Computed values

* BaSr3Zr4O12 (space group Pm): r2SCAN lattice thermal conductivity in r2SCAN at 300 K in the best direction 2.81 W/(m K)
* Ga4SnSb2Se (space group I-42m): r²SCAN+rVV10 volume 27 Å³/atom
* Ti6Ni2N (space group C2/m): r2SCAN shear modulus 60.4 GPa, Young's modulus 161 GPa, Poisson ratio 0.33, density 5.51 g/cm³, hydrostatic bulk modulus 156 GPa, universal anisotropy index 0.21
* Ba2BiFeO5 (space group Cmc2_1): r²SCAN+U mean Bader basin volume (Ba) 23.9 Å³, mean Bader basin volume (Bi) 19.9 Å³, mean Bader basin volume (Fe) 10.2 Å³, mean Bader basin volume (O) 15.9 Å³